orthorhombic Sr2CuF6 (Pba2)
functional: r2SCAN
convex hull distance ΔE_hull: 40 meV atom⁻¹
energy of cohesion: 4.83 eV atom⁻¹
volumetric mass density: 4.34 g/cm^3
experiment: Sr2CuF6 (P-4b2): density = 4.36 g/cm³ (X-ray density, X-ray powder diffraction)

hexagonal Ti3Ir2NiAl3 (P-62m)
functional: PBEsol
calculated bandgap: 0.0 eV

Pmn21 Cu2ZnSiS4(010) on R-3m Bi2Te2S(0001)
functional: r2SCAN+rVV10 with HSE06 band edges
valence band offset ΔEv (positive if lower in the substrate): -0.413 eV
conduction band offset ΔEc (positive if lower in the substrate): 2.05 eV

orthorhombic lead sulfate (PbSO4) (Pnma), p-type carriers
functional: HSE06 with spin–orbit coupling
thermopower S with 1e+18 carriers/cm³ at 900 K: 776 μV/K
thermopower S with 1e+19 carriers/cm³ at 900 K: 578 μV/K
thermopower S with 1e+20 carriers/cm³ at 900 K: 381 μV/K
thermopower S with 1e+21 carriers/cm³ at 900 K: 195 μV/K

tetragonal LaRhIrGe2 (P4/nmm)
functional: r2SCAN
ΔEf: -0.9 eV atom⁻¹

orthorhombic W2RuIr5 (Amm2)
functional: r2SCAN
ΔEf: -0.4 eV atom⁻¹

rock-salt ScS (Fm-3m)
functional: r2SCAN
ħω_max: 41 meV

olivine lithium nickel phosphate(101) slab
functional: r2SCAN+U
surface energy: 0.9 J m-2

La3CuSiSe7 (P63), Cu on Si's site
functional: r2SCAN+rVV10 with HSE06 band edges
remark: further charges may be stable
photoluminescence linewidth at 300 K for recombination of a conduction-band electron with the defect in charge state -2: 0.28 eV

tetragonal Na2TiSi4O11 (I4/m)
functional: r2SCAN
K/μ: 1.29
P-wave velocity VP: 6.85 km/s
transverse acoustic velocity: 4.23 km/s
average sound velocity: 4.67 km/s
TD: 598 K
glass limit of κ_lat: 1.6 W/mK

tetragonal Cs3MnCl5 (I4/mcm)
functional: mTASK
calculated bandgap: 6.3 eV

α-copper gallium oxide, p-type carriers
functional: r2SCAN with spin–orbit coupling
remark: The undoped crystal's own electrons and holes change the coefficient by 10 μV/K or more up to 10¹⁸ per cm³ at 900 K, and the second set's often at heavier doping and lower temperature too. Those values hang on the gap, and on giving electrons and holes the same relaxation time. r2SCAN usually makes a gap too narrow. HSE06 gives these bands a gap of 2.43 eV
maximum power factor divided by relaxation time at 300 K: 58 ×10¹⁰ W/(m K² s)
maximum power factor divided by relaxation time at 600 K: 88 ×10¹⁰ W/(m K² s)
maximum power factor divided by relaxation time at 900 K: 100 ×10¹⁰ W/(m K² s)